Simulation summary

Q: What does HSE06 give for monoclinic MgMn<sub>2</sub>Br<sub>6</sub> (No. 12)?
A: The theoretical band gap is 4.31 eV.

Task: estimate the HSE06 result for orthorhombic Be<sub>2</sub>MnBr<sub>6</sub> (No. 72).
Answer: theoretical band gap 5.16 eV

Task: estimate the r2SCAN result for orthorhombic VMoP<sub>2</sub> (No. 44).
Answer: theoretical band gap 0.00 eV

Task: estimate the HSE06 result for triclinic Li<sub>2</sub>SnPb<sub>3</sub>Cl<sub>10</sub> (No. 1).
Answer: theoretical band gap 3.77 eV